Hg2O (mercury(I) oxide) in Pn-3m by rev-vdW-DF2 -> volume of the conventional unit cell 144.9 Å³, number of formula units Z 2, volume per atom 24.14 Å³